DFT results

## F6 Pb2 Zn1 in R-3
r2SCAN meta-GGA results
volume of the conventional unit cell (hexagonal axes, Z = 3): 450.4 Å³

## Be3CdMg3S7 in R3m
r2SCAN meta-GGA results
unit-cell volume (hexagonal axes, Z = 3): 812.7 Å³
volume per atom: 19.35 Å³

## zinc-blende GaAs in F-43m
PET-OMAD-S (machine-learned potential) results
conventional cell volume (Z = 4): 181.7 Å³

## Ge2 Pb1 Sn1 Te6 in P312
r2SCAN+rVV10 results
unit cell volume (10 atoms): 333.8 Å³
volume per atom: 33.38 Å³